SevenNet-l3i5 (machine-learned potential) gives ScGaN2 [Fd-3m] a unit cell volume of 686.3 Å³ and a number of atoms in the cell of 64.

DFT-r2SCAN predicts that Na4Ce3ThS8 [R-3m] has a unit-cell volume (hexagonal axes) of 1185 Å³, a number of atoms in the cell of 48 and a volume per atom of 24.69 Å³.

r2SCAN+rVV10 gives NiAgCu6 [P2/m] a volume of the unit cell (8 atoms) of 95.30 Å³.

PBEsol+U predicts that AgBiCr2O8 [I-4] has a cell volume (24 atoms) of 297.7 Å³ and a volume per atom of 12.41 Å³.

DFT-PBEsol predicts that Na3CuO2 [Ibam] has a unit cell volume (Z = 4) of 326.5 Å³.

DFT-r2SCAN predicts that UMn2Ge2 [I4/mmm] has a cell volume V (Z = 2) of 182.5 Å³ and a volume per atom of 18.25 Å³.

DFT-PBE predicts that SrCaMoO4 [I4mm] has a unit cell volume (14 atoms) of 193.0 Å³.

DFT-r2SCAN predicts that BiPO4 [Pbcn] has a conventional cell volume (Z = 4) of 293.8 Å³ and a volume per atom of 12.24 Å³.

DFT-r2SCAN gives AcNi2As2 [P2_1/m] a unit cell volume (Z = 6) of 555.9 Å³ and a volume per atom of 18.53 Å³.

DFT-r2SCAN predicts that SrO [P4/nmm] has a cell volume of 66.72 Å³, a number of atoms in the cell of 4 and a volume per atom of 16.68 Å³.

r2SCAN+rVV10 predicts that C4O2S4 [P2_1/c] has a conventional cell volume of 327.4 Å³ and a number of formula units Z of 2.

DFT-r2SCAN gives KReCl4F2 [I4/mmm] a volume of the conventional unit cell of 532.6 Å³ and a number of formula units Z of 2.

DFT-HSE06 predicts that GeSn3 [I-42d] has a cell volume (16 atoms) of 509.4 Å³.

PBE+D3(BJ) predicts that Zn2SSe [P3m1] has a volume of the conventional unit cell of 167.9 Å³ and a number of atoms in the cell of 8.

r2SCAN+rVV10 gives Ca4AuSb3 [Cc] a unit cell volume of 913.0 Å³ and a number of atoms in the cell of 32.

PBE+D3(BJ) predicts that WS3 [P4/ncc] has a cell volume V of 374.6 Å³ and a number of formula units Z of 4.

DFT-r2SCAN gives HgGeSiO5 [C2/c] a unit cell volume of 358.1 Å³ and a number of formula units Z of 4.

DFT-r2SCAN gives LaSn4Te2 [P-3m1] a unit cell volume (14 atoms) of 541.5 Å³ and a volume per atom of 38.68 Å³.

DFT-r2SCAN gives Cs2AuP [Cmcm] a unit cell volume (16 atoms) of 564.1 Å³.

DFT-r2SCAN gives Sm2FeGe4 [Amm2] a cell volume of 286.4 Å³ and a number of atoms in the cell of 14.

DFT-PBE gives SbTe4 [P4/mcc] a cell volume of 336.6 Å³ and a number of formula units Z of 2.

r2SCAN+rVV10 predicts that Cs2UO4 [I4/mmm] has a volume of the conventional unit cell of 283.5 Å³ and a number of atoms in the cell of 14.

PBE0 predicts that cubic BaZrO3 [Pm-3m] has a unit cell volume (Z = 1) of 73.70 Å³ and a volume per atom of 14.74 Å³.

r2SCAN+rVV10 gives MgIn4Bi3 [P-1] a unit cell volume (16 atoms) of 460.6 Å³ and a volume per atom of 28.79 Å³.